compound & symmetry & method & spin magnetisation [T] & lab value \\
\hline
Cr2AlSi3 & P4mm & r²SCAN with spin–orbit coupling & 0.16 & - \\
orthorhombic cobalt gallium germanide Co₃Ga₂Ge₂ & Immm & r²SCAN with spin–orbit coupling & 0.19 & - \\
cubic tantalum iron nitride Ta₄Fe₂N & Fd3̄m & r²SCAN with spin–orbit coupling & 0.53 & - \\
cubic Laves phase Co₂Y & - & r²SCAN with spin–orbit coupling & 0.51 & Co2Y (amorphous): saturation moment per atom 1.07 μB (per Co atom, extrapolated to 0 K) \\